First-principles data

Ru2PdSi3 (P4mm) was studied in DFT (LDA), where its volume of the unit cell (12 atoms) equals 157.7 Å³.

Within r2SCAN+rVV10, ZnSnO2 (Pmn21) is found to have a volume of the unit cell (Z = 2) of 126.6 Å³.

B1 sodium iodide was studied in DFT-PBE, where its volume of the unit cell (8 atoms) equals 279.3 Å³ and its volume per atom equals 34.91 Å³.

GdTeI (Pmmn) was studied in r2SCAN+rVV10, where its volume of the unit cell (Z = 2) equals 233.2 Å³.